Calculated properties

According to r²SCAN with HSE06 band edges, the point defect V_P in SrAgP (#194) has a transition level above valence band (+1/0) of 0.60 eV and a transition level below conduction band (+1/0) of 0.29 eV.

According to PBEsol, Zr₃AuZn₂ (#123) has a volume of 18 Å³ per atom.

At the r2SCAN level, B2 YbAg (remark: metallic, and in good metals electrons carry most of the heat) shows a bulk over shear modulus of 2.35, a longitudinal sound speed of 2.91 km/s, a transverse sound speed of 1.52 km/s, a mean sound speed of 1.70 km/s, a Debye temperature of 176 K and a minimum lattice thermal conductivity of 0.40 W/(m K).

At the HSE03+SOC level, Ta₂NbSb (#131) shows a computed band gap of 0.0 eV.

At the PET-OMat-S (machine-learned potential) level, ScCu2GaO4 (P-3m1) shows a lowest optical phonon at the zone centre (negative if imaginary) of 45.30 cm⁻¹, a mean lattice thermal conductivity at 300 K of 12.39 W/(m K), a lattice thermal conductivity across the c axis at 300 K of 10.06 W/(m K), a lattice thermal conductivity along the c axis at 300 K of 17.05 W/(m K) and a mean lattice thermal conductivity at 300 K with a single isotope of each element of 12.58 W/(m K).

According to r²SCAN+D3(BJ), HfH₂SeS (#12) has a mean electron effective mass of 0.54 electron masses.

According to r2SCAN, LaRu₂Sb₂ (#129) has a states at the Fermi level per eV per atom of its element (La 5d) of 0.64, a states at the Fermi level per eV per atom of its element (La 4f) of 0.097, a states at the Fermi level per eV per atom of its element (Ru 4d) of 0.69, a states at the Fermi level per eV per atom of its element (Sb 5s) of 0.045 and a states at the Fermi level per eV per atom of its element (Sb 5p) of 0.29.

At the optB88-vdW level, AuSnSb (F-43m) shows a Poisson's ratio (Hill average) of 0.440, a longitudinal speed of sound in a polycrystal of 2.876 km/s, a transverse speed of sound in a polycrystal of 0.944 km/s and an elastic Debye temperature of 105.9 K.

At the r2SCAN level, MgS (R3m) shows an electron Frohlich coupling of 0.900, an electron polaron binding of 49 meV, an electron polaron mass of 0.33 m_e, a hole Frohlich coupling of 2.23, a hole polaron binding of 123 meV and a hole polaron mass of 2.8 m_e.

At the r2SCAN level, the (113) surface of Ta3NbSi2 (Fmm2) shows a surface energy of 2.7 J/m².

At the rVV10+SOC level, PuNTe (P4/nmm) shows a net magnetic moment of 1.1 μB per atom.

According to PBEsol+DMFT, Ir4Ni (Immm) has a largest lasting moment of a d shell in the paramagnet of 0.148 μB, a largest instantaneous moment of a d shell of 1.058 μB and a mass enhancement of the quasiparticles of 1.143.

According to r²SCAN+rVV10 with HSE06 band edges, the point defect V_Pd in BaPdS₂ (#63) (remark: further charges may be stable) has a transition level above valence band (+2/0) of 0.38 eV, a transition level below conduction band (+2/0) of 0.81 eV, a transition level above valence band (0/-2) of 0.84 eV and a transition level below conduction band (0/-2) of 0.35 eV.

According to r²SCAN+rVV10, Ca₅GeSe₆ (#12) has a rms displacement at 298 K (Se, a) of 0.095 Å, a rms displacement at 298 K (Se, b) of 0.095 Å and a rms displacement at 298 K (Se, c) of 0.095 Å.

According to Boltzmann equation in r²SCAN+rVV10, with Al's mass set to 50, AlSb (F-43m) (temperature: 300, mass of: Al, mass: 50.0) has a mean lattice thermal conductivity at 300 K by the Boltzmann equation in r2SCAN, with one element's mass changed of 59.68 W/(m K), a lattice thermal conductivity in its best direction at 300 K by the Boltzmann equation in r2SCAN, with one element's mass changed of 59.68 W/(m K), a lattice thermal conductivity in its worst direction at 300 K by the Boltzmann equation in r2SCAN, with one element's mass changed of 59.68 W/(m K), a ratio of the best direction's lattice thermal conductivity to the worst's at 300 K by the Boltzmann equation in r2SCAN, with one element's mass changed of 1.00, a mean lattice thermal conductivity with one isotope of each element at 300 K by the Boltzmann equation in r2SCAN, with one element's mass changed of 60.91 W/(m K) and a mean width of the phonons, as a share of their frequency, at 300 K by the Boltzmann equation in r2SCAN, with one element's mass changed of 0.27 %.

At the r2SCAN level, Al₂Pd₃Zn (#123) (on the lattice of Mg2Pd3Zn) (remark: without LO-TO splitting) shows a highest zone-center phonon frequency of 264 cm⁻¹.

According to HSE06 + SOC, hole carriers in TaAs (#109) has a Seebeck coefficient at 600 K (doping 1e+18 per cm³) of -10 μV/K, a Seebeck coefficient at 600 K (doping 1e+19 per cm³) of -4 μV/K, a Seebeck coefficient at 600 K (doping 1e+20 per cm³) of 41 μV/K and a Seebeck coefficient at 600 K (doping 1e+21 per cm³) of 45 μV/K.

At the r2SCAN level, SrZnGa2Sn (Imm2) shows a volume of 23 Å³ per atom.

According to r²SCAN+rVV10, EuAl₂Te₄ (#125) has an electrons per atom (filled shells, Eu 5d) of 1.3, an electrons per atom (filled shells, Eu 4f) of 7.0, a band centre from the valence band top (filled shells, Eu 4f) of -0.08 eV, an electrons per atom (filled shells, Al 3p) of 1.8, an electrons per atom (filled shells, Te 5s) of 1.7 and a band centre from the valence band top (filled shells, Te 5s) of -11.86 eV.

According to PET-OMat-S+D3(BJ) (machine-learned potential), AsSBr (P63mc) has a lowest optical phonon at the zone centre (negative if imaginary) of 24.85 cm⁻¹.

At the r2SCAN level, Ca₃Mg₄Sn₄ (#71) shows a volume of 26 Å³ per atom.

At the r²SCAN+rVV10 level, NaTlO₂(10-14) deposited on Na₂HgO₂(001) shows a work of separation of 1.04 J/m², a shortest distance across of 2.26 Å and an interface dipole of 1.48 eV.

At the r2SCAN level, Sr14Al8Ge3 (R-3) shows a shear modulus of 19.4 GPa, a Young's modulus of 48.2 GPa, a Poisson ratio of 0.24, a density of 3.32 g/cm³, a hydrostatic bulk modulus of 30.9 GPa and a universal anisotropy index of 0.14.

According to r²SCAN+D3(BJ)-ATM, Sr3Ca3SnS8 (R-3m) (+1.5% uniaxial strain along [11-20]) has a volume of 26 Å³ per atom.